## PbBiTeI3 (space group P-4m2), temperature: 300
Boltzmann equation in r²SCAN+rVV10 results
mean lattice thermal conductivity in r2SCAN with dispersion forces at 300 K: 0.49 W/(m K)
lattice thermal conductivity in its worst direction at 300 K by the Boltzmann equation in r2SCAN: 0.47 W/(m K)
ratio of the best direction's lattice thermal conductivity to the worst's at 300 K by the Boltzmann equation in r2SCAN: 1.07
mean width of the phonons, as a share of their frequency, at 300 K by the Boltzmann equation in r2SCAN: 3.30 %
share of the lattice thermal conductivity that is tunnelling between modes at 300 K by the Boltzmann equation in r2SCAN: 16.00 %